Calculated properties

1. W$_2$Si in No. 164: r2SCAN+rVV10 cell volume V (3 atoms) 43.88 Å³
2. CsCl-type cesium bromide in No. 221: DFT (r2SCAN) cell volume V (2 atoms) 80.94 Å³, volume per atom 40.47 Å³
3. TaW$_4$ in No. 166: DFT-PBEsol cell volume V (hexagonal axes, 15 atoms) 239.9 Å³
4. In$_4$Bi$_3$Sb in No. 215: DFT (LDA) cell volume V (8 atoms) 287.0 Å³
5. AuGe7V16O48 in P1: r2SCAN+U cell volume V (Z = 1) 740.2 Å³
6. antimony in No. 64: r2SCAN+D4 cell volume V (8 atoms) 258.9 Å³
7. orthorhombic VIr: DFT-PBEsol cell volume V (Z = 4) 106.9 Å³
8. dibarium silicide in No. 225: DFT (r2SCAN) cell volume V (12 atoms) 510.4 Å³, volume per atom 42.53 Å³
9. In4GaSb5 in I-4: HISS cell volume V 661.2 Å³, number of formula units Z 2
10. BaAgAl$_6$ in No. 123: DFT-PBEsol cell volume V (Z = 1) 168.6 Å³
11. Ra$_2$SeBr$_2$ in No. 164: r2SCAN+rVV10 cell volume V 197.7 Å³, number of atoms in the cell 5
12. ScHf$_6$N in No. 15: DFT (r2SCAN) cell volume V 642.6 Å³, number of formula units Z 4
13. Al4Ga4P3As4Sb in Pm: DFT (r2SCAN) cell volume V 361.8 Å³, number of formula units Z 1
14. Cr$_3$Fe$_3$Ni$_2$C$_2$ in No. 115: DFT-PBEsol (remark: doubtful) cell volume V 103.8 Å³, number of atoms in the cell 10
15. LiSbS$_2$ in No. 227: DFT (r2SCAN) cell volume V 1311 Å³, number of formula units Z 16
16. Li$_2$NiCuO$_4$ in No. 74: DFT-PBEsol cell volume V (32 atoms) 276.2 Å³
17. YMnFeP$_2$ in No. 119: DFT (r2SCAN) cell volume V (Z = 2) 148.7 Å³, volume per atom 14.87 Å³
18. TaCrC$_2$ in No. 166: DFT-PBEsol cell volume V (hexagonal axes) 117.0 Å³, number of atoms in the cell 12
19. Tl$_6$MoO$_{12}$ in No. 148: DFT-PBEsol cell volume V (hexagonal axes) 772.8 Å³, number of atoms in the cell 57
20. Mo$_2$NbW$_5$ in No. 65: hybrid DFT (HSE06) cell volume V (32 atoms) 509.8 Å³
21. Pb$_7$S$_2$Se$_5$ in No. 12: DFT-PBE cell volume V 832.3 Å³, number of atoms in the cell 28, volume per atom 29.72 Å³
22. ScHfCo$_2$Al$_4$ in No. 38: DFT (r2SCAN) cell volume V 247.4 Å³, number of formula units Z 2, volume per atom 15.46 Å³
23. NdMo$_2$O$_7$ in No. 62: DFT (r2SCAN) cell volume V 510.4 Å³, number of formula units Z 4
24. Sr$_2$Pt$_3$O$_8$ in No. 12: DFT (r2SCAN) cell volume V 367.6 Å³, number of atoms in the cell 26, volume per atom 14.14 Å³
25. HfSiO4 in I41/amd: DFT (r2SCAN) cell volume V 256.4 Å³, number of atoms in the cell 24
26. EuCoPdAl9 in P-6m2: DFT-PBEsol cell volume V (12 atoms) 212.6 Å³
27. Pt$_{10}$SiGe in No. 2: DFT-PBEsol cell volume V 179.7 Å³, number of formula units Z 1, volume per atom 14.98 Å³
28. CsW2O6 in Fd-3m: r2SCAN+rVV10 cell volume V (72 atoms) 1093 Å³, volume per atom 15.18 Å³
29. BiSb5S6 in P3m1: PBE+D3(BJ) cell volume V 298.5 Å³, number of formula units Z 1
30. Ho2Ni2Pb in Cmmm: DFT (r2SCAN) cell volume V (10 atoms) 202.6 Å³
31. Ba3Se2S in C2/c: r2SCAN+rVV10 cell volume V (Z = 4) 838.1 Å³
32. Si$_6$CGe$_5$ in No. 5: GFN1-xTB (tight binding) cell volume V 492.0 Å³, number of formula units Z 2, volume per atom 20.50 Å³